First-principles data

Heusler Ni<sub>2</sub>ZnGe(100) surface, terminated by ZnGe over 2 Ni | DFT-r2SCAN | WF: 4.29 eV
monoclinic CoTi<sub>2</sub>S<sub>4</sub>(001) surface in C2/m, terminated by S over Ti | DFT-r2SCAN | WF: 4.85 eV
monoclinic Sr<sub>3</sub>Cu<sub>2</sub>Ga<sub>4</sub>(001) surface in C2/m, terminated by Ga over Sr | DFT-r2SCAN | WF: 3.34 eV
tetragonal MgSc<sub>4</sub>Ag<sub>5</sub>(110) surface in P4/mmm, 9.4-Å-thick slab | HSEsol | WF: 3.72 eV
MAX-phase Cr<sub>2</sub>GaN(10-12) surface | DFT-r2SCAN | WF: 4.05 eV
tetragonal Ni<sub>2</sub>Pt<sub>3</sub>Zn(103) surface in P4/mmm, terminated by Ni<sub>2</sub>Pt<sub>3</sub>Zn over Ni<sub>2</sub>Pt<sub>3</sub>Zn | DFT-r2SCAN | WF: 4.97 eV
LiAl3 in I4/mmm, (114) surface | DFT-r2SCAN | WF: 3.93 eV
monoclinic Nb<sub>4</sub>RhPt<sub>3</sub>(001) surface in C2/m, terminated by Nb over Pt, Nb and Rh | DFT-r2SCAN | WF: 3.55 eV